crystal; symmetry; functional; result
rhombohedral silver trifluoride (AgF3); R-3c; r2SCAN; cell volume V (hexagonal axes, Z = 6) 369.1 Å³
Rb2InGaAs2O; P1; HSE06; "conventional cell volume 185.0 Å³; number of formula units Z 1; volume per atom 26.43 Å³"
SrCaF4; I41/amd; r2SCAN; "unit-cell volume 354.7 Å³; number of formula units Z 4"
triclinic In5AlAs4P2; P1; r2SCAN; "unit-cell volume 318.0 Å³; number of atoms in the cell 12; volume per atom 26.50 Å³"
tetragonal Rh8Au; I4/mmm; GFN1-xTB (tight binding); "cell volume V 264.1 Å³; number of formula units Z 2; volume per atom 14.67 Å³"
tetragonal RhSn2; I4/mcm; optB88-vdW; volume of the conventional unit cell (Z = 4) 254.4 Å³
SnSi5C6; Cm; r2SCAN; "unit-cell volume 268.7 Å³; number of atoms in the cell 24"
tetragonal MgZn4S3Te2; I-4m2; PET-OMat-S (machine-learned potential); "conventional cell volume 488.5 Å³; number of atoms in the cell 20; volume per atom 24.43 Å³"
LaCuO2; P63/mmc; r2SCAN+U; "unit cell volume 145.1 Å³; number of formula units Z 2; volume per atom 18.14 Å³"
tetragonal BaBiI; P4/nmm; r2SCAN+rVV10; cell volume V (Z = 2) 231.2 Å³
rhombohedral Sc2SeS; R-3m; PBEsol; "volume of the unit cell (hexagonal axes) 220.1 Å³; number of formula units Z 3"
orthorhombic lead titanate (PbTiO3); Amm2; PET-OMat-S (machine-learned potential); unit cell volume (10 atoms) 130.5 Å³
orthorhombic Zn3HgS3Se; Amm2; r2SCAN; "unit cell volume 349.5 Å³; number of formula units Z 2"
monoclinic Ga7P6Sb; Cm; PBEsol; "volume of the conventional unit cell 591.2 Å³; number of formula units Z 2"
L12 Pt3Cu; Pm-3m; PBE; "unit-cell volume 59.18 Å³; number of atoms in the cell 4"
orthorhombic YAuTi2O6; Pmn21; SevenNet-0 (machine-learned potential); unit-cell volume (Z = 2) 247.3 Å³
rock-salt BaTe; Fm-3m; HSE06; "unit cell volume 349.0 Å³; number of atoms in the cell 8; volume per atom 43.63 Å³"
CuCdZnAlTe4; I-4; r2SCAN; unit cell volume (Z = 2) 472.0 Å³
Mg8Ga; I4/mmm; PBEsol; "unit cell volume 387.0 Å³; number of atoms in the cell 18"
orthorhombic NaCdInI2Br2; Pnma; r2SCAN; "unit-cell volume 948.4 Å³; number of atoms in the cell 28"
rhombohedral Li2BC; R3m; r2SCAN+rVV10; unit cell volume (hexagonal axes, 12 atoms) 119.3 Å³
trigonal Bi7AsSe4; P3m1; PBE+D3(BJ); volume of the unit cell (Z = 1) 349.5 Å³
tetragonal PdAuSn4; P4/mmm; r2SCAN; unit cell volume (6 atoms) 143.6 Å³
InGa4P4Sb; R3m; GFN1-xTB (tight binding); "unit cell volume (hexagonal axes) 723.5 Å³; number of formula units Z 3"
trigonal InGa3P4; P3m1; PBEsol+D3(BJ); "conventional cell volume 169.4 Å³; number of atoms in the cell 8; volume per atom 21.18 Å³"
trigonal Si2CGe; P3m1; PBEsol; "conventional cell volume (Z = 1) 60.28 Å³; volume per atom 15.07 Å³"
Ga3PAs2; I-4m2; WC; "volume of the conventional unit cell 266.2 Å³; number of atoms in the cell 12"
hexagonal Zr6ZnAs2; P-62m; r2SCAN; "volume of the conventional unit cell 180.7 Å³; number of formula units Z 1"
cubic SrPdSi; P213; PBEsol; "cell volume 271.6 Å³; number of formula units Z 4; volume per atom 22.63 Å³"
CsRb2ZrCl8; P2/m; r2SCAN+rVV10; "volume of the conventional unit cell (Z = 1) 357.8 Å³; volume per atom 29.82 Å³"
cubic SrPd4In; F-43m; r2SCAN-L; "unit cell volume 462.2 Å³; number of formula units Z 4"
Ag6ClF5; C2/m; r2SCAN; "unit-cell volume 370.1 Å³; number of atoms in the cell 24"